cubic Laves phase Pt2Sr / PBE / E_f -0.88 eV per atom
V2SiO4 (space group Fd-3m) / PBE+U / E_f -2.57 eV per atom
BaSr(BH4)3Cl (space group Cmcm) / r2SCAN / E_f -0.64 eV per atom
Al5VTaTi (space group P4/mmm) / PBEsol / E_f -0.31 eV per atom
HfSiC2 (space group P-4m2) / SCAN (remark: doubtful: it includes the strain energy of another functional's geometry) / E_f -0.08 eV per atom
Rh3Lu (space group Pm-3m) / PBEsol / E_f -0.51 eV per atom
defect chalcopyrite Al2HgS4 / PET-OMAD-S (machine-learned potential) / E_f -0.85 eV per atom
MoFeRa2O6 (space group P63mc) / r2SCAN / E_f -2.47 eV per atom
InBi2LiTe4 (space group R-3m) / r2SCAN+rVV10 / E_f -0.44 eV per atom
GaF3 (space group R-3c) / HSE06+D3 / E_f -2.79 eV per atom [measured: formation enthalpy = -1163 kJ/mol, or -3.0134 eV/atom (298 K)]
Tl2GeF6 (space group Fm-3m) / r2SCAN / E_f -2.46 eV per atom
La2AgCuSe4 (space group Pma2) / BLYP (remark: doubtful: it includes the strain energy of another functional's geometry) / E_f -1.27 eV per atom
IrCaSi3 (space group I4mm) / PET-MAD-S 1.6 (machine-learned potential) / E_f -0.67 eV per atom
ZnAg2Br4 (space group I-4) / r2SCAN / E_f -0.70 eV per atom
La3SrSi4 (space group Amm2) / r2SCAN / E_f -0.72 eV per atom
NiPdSi (space group P-62m) / PBEsol / E_f -0.70 eV per atom
Pd2GeAs (space group P-6m2) / r2SCAN / E_f -0.32 eV per atom
TlBF4 (space group Fm-3m) / r2SCAN / E_f -2.73 eV per atom
Pd3Mn3Si2As (space group P-62m) / r2SCAN / E_f -0.45 eV per atom
Bi2O2S (space group Pnma) / r2SCAN+rVV10 / E_f -1.11 eV per atom
CrLiSiO4 (space group Imma) / r2SCAN / E_f -2.63 eV per atom
GaPtSr2Ge2 (space group Fmmm) / r2SCAN+rVV10 / E_f -0.80 eV per atom
Nb2WTa (space group F-43m) / SevenNet-l3i5 (machine-learned potential) / E_f -0.08 eV per atom
ZnLi2F4 (space group I-42m) / rev-vdW-DF2 / E_f -2.71 eV per atom